DFT results

Cu3Ge4As7 in C2 by DFT (r2SCAN) => enthalpy of formation 0.0 eV atom⁻¹
Cs2PbCl6 in P-3m1 by r²SCAN+rVV10 => enthalpy of formation -1.7 eV atom⁻¹
YLaCl3 in C2/m by HSEsol => enthalpy of formation -2.1 eV atom⁻¹
CuAuI2 in P3121 by DFT (r2SCAN) => enthalpy of formation -0.1 eV atom⁻¹
Ag2GaS2Cl in Cmc21 by r²SCAN+rVV10 => enthalpy of formation -0.6 eV atom⁻¹
Ta2PtAl5 in P4/mmm by DFT (PBEsol) => enthalpy of formation -0.3 eV atom⁻¹
Rb2AuF4 in P21/c by DFT (PBE) => enthalpy of formation -2.0 eV atom⁻¹
Cd2Ta9C9 in I4/mmm by DFT (r2SCAN) => enthalpy of formation -0.5 eV atom⁻¹
InB2P2As in P3m1 by PET-OMat-S (machine-learned potential) => enthalpy of formation 0.1 eV atom⁻¹
WPb3O6 in R3m, nonmagnetic calculation by DFT (r2SCAN) => enthalpy of formation -1.7 eV atom⁻¹
NiYSi2 in Immm by DFT (r2SCAN) => enthalpy of formation -0.8 eV atom⁻¹
InCuSn2 in P-6m2 by PET-OMAD-S (machine-learned potential) => enthalpy of formation 0.1 eV atom⁻¹
NiBeF5 in P1 by r²SCAN+U => enthalpy of formation -2.5 eV atom⁻¹
Ra3AsI3 in Cc by r²SCAN+rVV10 => enthalpy of formation -1.8 eV atom⁻¹
NaAlBr4 in I41/a by DFT (r2SCAN) => enthalpy of formation -1.5 eV atom⁻¹
MoLi3Cl6 in Cm by r²SCAN+D4 => enthalpy of formation -1.7 eV atom⁻¹
GaZn2LiO4 in Pmn2_1 by hybrid DFT (HSE06) => enthalpy of formation -1.8 eV atom⁻¹
ReMo2Hf3Ge3 in Amm2 by DFT (PBEsol) => enthalpy of formation -0.5 eV atom⁻¹
GaNbScC in P-6m2 by DFT (r2SCAN) => enthalpy of formation -0.7 eV atom⁻¹
ScGeTe3 in R-3 by optB86b-vdW => enthalpy of formation -0.7 eV atom⁻¹
SnAgY in P-62m by DFT (PBE) => enthalpy of formation -0.6 eV atom⁻¹
YKRb2Br6 in P2_1/c by r²SCAN+rVV10 => enthalpy of formation -2.1 eV atom⁻¹
BiBrF2 in R3m by vdW-DF-cx => enthalpy of formation -1.8 eV atom⁻¹
Mg3Nd2Te5 in P-3m1 by r²SCAN+rVV10 => enthalpy of formation -1.3 eV atom⁻¹